DFT-PBEsol run on ReAg3P2 [P-6m2] finished: formation energy = -0.1 eV per atom